formula, space group, case, theory, remark, result
Ag10Pd2Ca, "Fmmm, no. 69", "neutral missing Ca atom (VCa), Ca-rich conditions", r2SCAN, -, ΔE_f without atomic relaxation 3.20 eV; variation of the total magnetic moment 0.0 Bohr magnetons
HoAuSn, F-43m, electrons, r2SCAN with spin–orbit coupling, "The undoped crystal's own electrons and holes change the coefficient by 10 μV/K or more up to 10²⁰ per cm³ at 300 K, up to 10²⁰ at 600 K and up to 10²⁰ at 900 K, and the second set's often at heavier doping and lower temperature too. Those values hang on the overlap, and on giving electrons and holes the same relaxation time. r2SCAN can close a real gap. In the DFT code and without spin-orbit coupling, HSE06 gives these bands a gap of 0.21 eV", Seebeck coefficient at 300 K and a carrier concentration of 1e+18 cm⁻³ -40 μV K⁻¹; Seebeck coefficient at 300 K and a carrier concentration of 1e+19 cm⁻³ -53 μV K⁻¹; Seebeck coefficient at 300 K and a carrier concentration of 1e+20 cm⁻³ -105 μV K⁻¹; Seebeck coefficient at 300 K and a carrier concentration of 1e+21 cm⁻³ -34 μV K⁻¹
Ca2BaLi4Si2N6, "C2/m, no. 12", -, "an estimate of Ce³⁺'s light (r2SCAN+U ΔSCF and a learned potential's force constants, scaled to measurement)", -, estimated photon energy of 5d → 4f emission from trivalent cerium 1.94 eV
Ag2ZrTeO6, R-3, -, r2SCAN, -, elastic constant C11 294 GPa; elastic constant C12 121 GPa; elastic constant C13 130 GPa; elastic constant C33 248 GPa; elastic constant C44 72.1 GPa; elastic constant C14 -18.4 GPa
Ta7GdO19, "P-6c2, no. 188", -, r2SCAN, -, slope of ln(magnetic moment) vs. ln(volume) 0.03; bulk modulus B 202 GPa
Sc5O2(5 1 0) surface, "C2/c, no. 15", O termination above 5 Sc, r2SCAN, -, mean of the two principal surface stresses (tension positive) 0.3 N/m
SnCaS2, "P2_1/m, no. 11", mobile electrons, HSE06 with spin–orbit coupling, -, maximum power factor per unit relaxation time (PF/τ) at 900 K 18 ×10¹⁰ W/(m K² s)
InPd9Ni2Se2, "P4/mmm, no. 123", -, r2SCAN, -, bulk modulus K 143 GPa
TaSn2Se2, "P6_3/mmc, no. 194", -, rev-vdW-DF2, -, crystal density 7.84 g/cm3; E_hull (compound itself excluded from the hull) 40 meV per atom; Fermi-level density of states 0.55 per eV per atom
Al0.0625Ga0.9375As0.1875Sb0.8125–InAs heterointerface (substrate: InAs(001)), -, -, HSE06 with spin–orbit coupling, -, conduction-band edge of InAs above that of Al0.0625Ga0.9375As0.1875Sb0.8125 -0.708 eV; valence-band edge of Al0.0625Ga0.9375As0.1875Sb0.8125 above that of InAs 0.508 eV; computed E_g(Al0.0625Ga0.9375As0.1875Sb0.8125) 0.500 eV; computed E_g(InAs) 0.300 eV
AlSrGeH, "P3m1, no. 156", -, r2SCAN, -, energy above hull (E_hull) 0.0 meV per atom; cohesive energy (E_coh) 3.51 eV per atom; crystal density 4.02 g/cm3
Ba2Ni2Cu, Immm, -, r2SCAN, -, mean atomic volume 24 Å³ per atom
SrNp4O12, C2/m, -, r2SCAN, -, mean atomic volume 17 Å³ per atom
Ga4AgPt3Ca2, "P-4m2, no. 115", -, r2SCAN, -, ε_2 at 3 eV excluding the intraband (Drude) term 5.4; ε_2 at 5 eV excluding the intraband (Drude) term 6.2
AuLaSrS3, "P2_1/m, no. 11", -, r2SCAN+rVV10 shifted to the HSE06 gap, -, computed E_onset − E_g 0.04 eV; direct absorption onset at α = 10 μm⁻¹ 3.24 eV; direct contribution to the absorption coefficient at 589 nm 2.7 per μm; photovoltaic efficiency limit of a 0.5 μm film from direct optical transitions 24.9 %
GeSbSe glass (atomic ratio Ge:Sb:Se = 38:29:33), -, -, r2SCAN with HSE06's shift, a learned potential made the glass, index of refraction at 1550 nm 4.677